Calculated properties

Al substituting for In (Al_In) in tetragonal AuIn₂Ti (P4/mmm, No. 123) (site fraction 1/16) was studied in DFT-PBEsol, where its energy of substitution equals -0.35 eV.
Within r²SCAN+rVV10, Sn substituting for Ga (Sn_Ga) (next to 1 P and 3 Sb) in trigonal As₂Ga₈P₃Sb₃ (P3m1, No. 156) (site fraction 1/24) is found to have an energy of substitution of 1.50 eV.
Ta substituting for W (Ta_W) in hexagonal Al₅W (P6₃22, No. 182) (site fraction 1/6) was studied in DFT-PBEsol, where its energy of substitution equals -0.25 eV.
Within AM05, Pt substituting for Pd in PdAl (P213) (1 in 16) (remark: doubtful: it includes the strain energy of another functional's geometry) is found to have an energy of substitution of -0.34 eV.
Within DFT-PBEsol, Pb substituting for Ge (Pb_Ge) (6-fold site) in rhombohedral Al₆Ge₅ (R-3c, No. 167) (site fraction 1/20) is found to have an energy of substitution of 0.89 eV.
O substituting for N (O_N) in tetragonal N₄YZr₄ (I4/m, No. 87) (site fraction 1/16) was studied in DFT-PBEsol, where its energy of substitution equals -1.50 eV.
Within DFT-PBEsol, Pt substituting for Au (Pt_Au) (next to 10 Ag and 2 Au) in triclinic Ag₇Au₃ (P-1, No. 2) (site fraction 1/9) is found to have an energy of substitution of 0.15 eV.
Within DFT-HSE06, Sn substituting for Si in SrRhCoSi2 (I-4m2) (1 in 10) is found to have an energy of substitution of 0.98 eV.
Sr substituting for In in zinc-blende InAs (F-43m) (1 in 16) was studied in DFT-PBEsol, where its energy of substitution equals 0.13 eV.
Zn substituting for Ag (Zn_Ag) in tetragonal AgGa₂LiS₄ (I-4, No. 82) (site fraction 1/4) was studied in SOGGA (remark: doubtful: it includes the strain energy of another functional's geometry), where its energy of substitution equals 0.57 eV.
Within PET-OMAD-S (machine-learned potential), Sb substituting for Si (Sb_Si) (3-fold site) in monoclinic C₃GeSi₂ (Cm, No. 8) (site fraction 1/12) is found to have an energy of substitution of 2.82 eV.
Within r²SCAN+SOC, As substituting for Ge (As_Ge) in cubic GeV₇ (Pm-3, No. 200) (site fraction 1/4) (remark: doubtful: it includes the strain energy of another functional's geometry) is found to have an energy of substitution of -0.53 eV.